pyroxmangite (manganese metasilicate), neutral Va_O, O-rich chemical potentials, position 2i, (x, y, z) = (0.28, 0.62, 0.13) by r²SCAN+U => change in total magnetic moment 0.0 μB